[r2SCAN+D4] TaSi2P4 (space group P-3m1): density = 4.47 g/cm³, energy above competing phases = 85 meV/atom, states at Fermi level = 0.36 per eV per atom
[DFT (r2SCAN)] K2ZnH2O (space group Cmcm): density = 2.44 g/cm³, energy above competing phases = 56 meV/atom, cohesive energy = 2.56 eV/atom
[r2SCAN+rVV10] amorphous Si68P26Al6 oxide (remark: a learned potential made the glass): density = 2.241 g/cm³, Young's modulus = 55.5 GPa, mean coordination of the cations = 4.03, mean bond length = 1.607 Å, formation energy = -2.77 eV/atom
[DFT (r2SCAN)] GdHg2Sn (space group P4/mmm): density = 11.51 g/cm³, energy above competing phases = -7 meV/atom, cohesive energy = 2.50 eV/atom, states at Fermi level = 0.40 per eV per atom
[DFT (r2SCAN)] ScGe2 (scandium digermanide) (space group Cmcm), spin polarization neglected: density = 5.72 g/cm³, cohesive energy = 4.50 eV/atom, states at Fermi level = 0.37 per eV per atom
[r2SCAN+rVV10] Ga2GeSb (space group Pm): density = 5.60 g/cm³, energy above competing phases = 42 meV/atom, cohesive energy = 3.29 eV/atom, states at Fermi level = 0.09 per eV per atom
[DFT (r2SCAN)] Tb2CdS4 (space group Fd-3m): density = 5.17 g/cm³, energy above competing phases = 6 meV/atom [lab value: Tb2CdS4 (Th3P4 type, I-43d): density 5.89 g/cm³ (calculated from lattice parameter)]
[r2SCAN+rVV10] RaBiO2I (space group Cmcm): density = 7.53 g/cm³, energy above competing phases = -103 meV/atom, cohesive energy = 4.28 eV/atom